Simulation summary

r²SCAN+rVV10 predicts that C$_{17}$H$_{20}$AlNS (P$\bar{1}$) has a cell volume V of 768.8 Å³ and a number of formula units Z of 2.
DFT-PBEsol gives Ba$_5$Sc$_2$Nb$_3$Te$_5$ (I4/mmm) a cell volume V (Z = 4) of 2015 Å³.